DFT results

* Mn₅KBr₁₂ [C2/m, #12]: r²SCAN+U+rVV10 net spin moment 1.33 μB per atom
* defect chalcopyrite Ga₂ZnTe₄, Si atom occupying a Ga lattice site (Si_Ga), site 2b at 0 0 0.5: HSE06 (+/0) CTL above the VBM 1.53 eV, (+/0) CTL below the CBM 0.27 eV, (0/-) CTL above the VBM 1.64 eV, (0/-) CTL below the CBM 0.16 eV
* CsHS [P2₁/m, #11]: PBEsol average volume per atom 29.5 Å³/atom
* (NH4)2Ni(H2P2O7)2·2H2O [P-1]: r²SCAN+U+rVV10 mean Bader basin volume V_Bader of N 15.7 Å³, mean Bader basin volume V_Bader of H 1.9 Å³, mean Bader basin volume V_Bader of Ni 8.7 Å³, mean Bader basin volume V_Bader of P 2.9 Å³, mean Bader basin volume V_Bader of O 16.4 Å³
* CuAsO₄ [C2/m, #12]: r²SCAN+rVV10 shear modulus G 46.7 GPa, Young's modulus E 118 GPa, Poisson's ratio ν 0.26, crystal density 5.36 g/cm^3, inverse volume compressibility 48.3 GPa, universal anisotropy index A^U 41
* VNbB₄ [Immm, #71]: r²SCAN+SOC magneto-crystalline anisotropy energy density K_MCA 0.046 MJ/m³, magnetocrystalline anisotropy (MCA) 0.015 meV per magnetic atom
* ordered Cd₀.₂Zn₀.₈S₀.₆Te₀.₄ [Imm2, #44], (100) face, 8.1 Å film: PBEsol calculated electronic band gap 1.45 eV
* Pd₃Ni₂Fe₂ [C2/m, #12]: r2SCAN elastic tensor component C44 84.3 GPa, elastic tensor component C55 55.5 GPa, elastic tensor component C66 102 GPa, elastic tensor component C15 -19.9 GPa, elastic tensor component C25 6.5 GPa, elastic tensor component C35 34.9 GPa
* O-form P₂O₅: r2SCAN max. EO coefficient r_ij 1.52 pm/V, largest product of the cubed refractive index and the Pockels coefficient 5.70 pm/V, largest n³r divided by the dielectric constant along the field 1.11 pm/V
* NpY₃Cs₄Te₈ [R3̄m, #166]: r²SCAN+rVV10 electric field gradient V_zz at Y -1.41 ×10²¹ V/m², electric field gradient asymmetry η at the yttrium nucleus 0.86
* NiLa₂O₄ [P4₂/ncm, #138]: r²SCAN+U elastic tensor component C11 158 GPa, elastic tensor component C12 124 GPa, elastic tensor component C13 104 GPa, elastic tensor component C33 266 GPa, elastic tensor component C44 70.2 GPa, elastic tensor component C66 102 GPa
* anti-CdI2-type Ag₂F: r2SCAN Ag 4d partial density of states at the Fermi level per eV per Ag atom 0.033, F 2p partial density of states at the Fermi level per eV per F atom 0.043
* ZrLi₂TeO₆ [R3, #146]: r2SCAN Li root mean square displacement (1D RMSD) at 0 K 0.089 angstrom, Zr root mean square displacement (1D RMSD) at 0 K 0.033 angstrom, Te root mean square displacement (1D RMSD) at 0 K 0.027 angstrom, O root mean square displacement (1D RMSD) at 0 K 0.055 angstrom
* C₁₀H₁₁ClCuN₄O [P1̄, #2]: r²SCAN+rVV10 shifted to the HSE06 gap n (λ = 589 nm, E at 23° to c) 1.65, 589 nm refractive index along an indicatrix axis inclined at 53° to b 1.76, real part of the refractive index at 589 nm with the electric field 36° off the a axis 1.95
* Mg₂HgSSe₂ [P3m1, #156]: PBEsol conduction-band effective mass 0.09 mₑ
* Zr₂YB₆ [P6/mmm, #191]: PBEsol heat of formation -0.92 eV atom⁻¹
* Ca2NiRu2 [R-3m], (0001) surface, no spin: PBEsol vacuum work function 2.83 eV
* MgB₄ [Pnma, #62], (001) face, 7.4 Å film: SCAN+rVV10 (remark: doubtful: it includes the strain energy of another functional's geometry) γ_surf 2.54 J m⁻²
* VMnAgO₄ [Pnma, #62]: r²SCAN+U electric field gradient V_zz at V -2.62 ×10²¹ V/m², electric field gradient asymmetry η at the vanadium nucleus 0.39, abs(C_Q) for V 3.29 MHz, highest-frequency V NQR line 0.695 MHz
* YNiF5 [C2/c]: r²SCAN+U and HSE06 vibrational frequency with the highest IR intensity 497 cm-1, band strength A of the most intense IR absorption 597 km/mol, total infrared absorption intensity 1963 km/mol, highest longitudinal-optic (LO) polar mode frequency 639 cm-1
* PdGa [P213], neutral Ga vacancy, Ga-rich: r2SCAN defect formation energy without geometry optimisation 2.08 eV, ΔM_net 0.0 Bohr magnetons
* β-Zn₂P₂O₇ [C2/m, #12], H interstitial (Hᵢ), in the growth that favours it most: r²SCAN with HSE06 band edges formation energy (charge +1, Fermi level at VBM) -2.13 eV, formation energy (charge -1, Fermi level at VBM) 5.73 eV
* In6S7 [P21/m], electrons: r²SCAN+SOC (remark: The undoped crystal's own electrons and holes change the coefficient by 10 μV/K or more up to 10¹⁸ per cm³ at 600 K and up to 10¹⁹ at 900 K, and the second set's often at heavier doping and lower temperature too. Those values hang on the gap, and on giving electrons and holes the same relaxation time. r2SCAN usually makes a gap too narrow. HSE06 gives these bands a gap of 0.81 eV) Seebeck coefficient (1e+18 cm⁻³ doping, 600 K) -434 μV/K, Seebeck coefficient (1e+19 cm⁻³ doping, 600 K) -348 μV/K, Seebeck coefficient (1e+20 cm⁻³ doping, 600 K) -181 μV/K, Seebeck coefficient (1e+21 cm⁻³ doping, 600 K) -57 μV/K
* ordered Zn₀.₇₅Cd₀.₂₅O [Pmmm, #47]: HSE06 heat of formation -1.26 eV atom⁻¹